First-principles data

crystal & space group & theory & remark & result \\
\hline
niobium selenide Nb$_2$Se & C2/m & r2SCAN meta-GGA & - & unit cell volume (Z = 8) 450.5 Å³ \\
intermetallic Ag$_2$CuIn & P3m1 & PET-MAD-S 1.6 (machine-learned potential) & - & unit cell volume 212.8 Å³; number of formula units Z 3; volume per atom 17.73 Å³ \\
half-Heusler titanium nickel tin & F-43m & HSE06 hybrid DFT & - & unit cell volume (Z = 4) 203.8 Å³ \\
lead cadmium sulfide PbCdS$_2$ & R-3m & PET-MAD-S 1.6 (machine-learned potential) & - & unit cell volume (hexagonal axes) 279.2 Å³; number of formula units Z 3 \\
IrAl3 & P63/mmc & r2SCAN meta-GGA & - & unit cell volume 122.3 Å³; number of atoms in the cell 8; volume per atom 15.29 Å³ \\
HfZr2N & C2 & MS-PBEl & - & unit cell volume 286.8 Å³; number of atoms in the cell 16 \\
copper gallium iodide CuGaI$_4$ & I-4 & r²SCAN+rVV10 & - & unit cell volume (Z = 2) 422.6 Å³ \\
intermetallic Ac$_2$CuGa$_3$ & P6/mmm & r2SCAN meta-GGA & - & unit cell volume 305.8 Å³; number of formula units Z 2 \\
titanium aluminum nitride Ti$_3$AlN & P4/mbm & PET-OMat-S (machine-learned potential) & - & unit cell volume (10 atoms) 140.6 Å³; volume per atom 14.06 Å³ \\
zirconium iron hydride Zr$_2$FeH$_5$ & Cmcm & r2SCAN meta-GGA & - & unit cell volume (32 atoms) 274.6 Å³ \\
UPt2Sn & P63/mmc & BEEF-vdW & doubtful & unit cell volume (Z = 2) 184.0 Å³; volume per atom 23.00 Å³ \\
α-PdBi$_2$ & C2/m & SevenNet-l3i5 (machine-learned potential) & - & unit cell volume 313.6 Å³; number of formula units Z 4 \\
HfTi3N4 & Pm-3m & r2SCAN meta-GGA & - & unit cell volume (8 atoms) 80.88 Å³ \\
zinc aluminum lead oxide ZnAl$_2$PbO$_6$ & P-6m2 & GGA-PBE & - & unit cell volume (Z = 1) 119.3 Å³; volume per atom 11.93 Å³ \\
aluminum ruthenium nickel carbide AlRuNi$_2$C & P4/mmm & GGA-PBEsol & - & unit cell volume 55.49 Å³; number of atoms in the cell 5 \\
lithium vanadium disulfide (LiVS$_2$) & C2/m & PET-OMat-S (machine-learned potential) & - & unit cell volume (8 atoms) 118.2 Å³ \\